Task: estimate the r2SCAN result for orthorhombic nickel bismuth telluride (NiBiTe) (Pmn2_1, orthorhombic).
Answer: unit cell volume 140.0 Å³ and number of formula units Z 2

Q: What does MACE-MPA-0+D3(BJ) (machine-learned potential) give for orthorhombic SiSe2 (Ibam)?
A: The unit cell volume (Z = 4) is 342.6 Å³.

Task: estimate the PBEsol result for cubic Ag4CuIn intermetallic (F-43m, cubic).
Answer: unit cell volume (Z = 4) 435.8 Å³

Task: estimate the r2SCANh result for Cu2CdTiS2Se2 (Fmm2).
Answer: unit cell volume 691.9 Å³ and number of formula units Z 4